{"compound": "yttrium aluminum silicide Y₂Al₃Si₂", "space_group": "C2/m", "method": "r²SCAN", "convex hull distance ΔE_hull [meV atom⁻¹]": 0.0, "cohesive energy Ec [eV atom⁻¹]": 4.63, "total density of states (TDOS) at EF [per eV per atom]": 0.27, "bare Sommerfeld coefficient [mJ/(mol K²)]": 4.55, "mass density [g cm⁻³]": 3.92}
{"compound": "AgCu2PdCl8", "space_group": "P2/m", "method": "r2SCAN+rVV10", "convex hull distance ΔE_hull [meV atom⁻¹]": 44, "cohesive energy Ec [eV atom⁻¹]": 2.90, "total density of states (TDOS) at EF [per eV per atom]": 0.29, "bare Sommerfeld coefficient [mJ/(mol K²)]": 8.3, "mass density [g cm⁻³]": 3.85}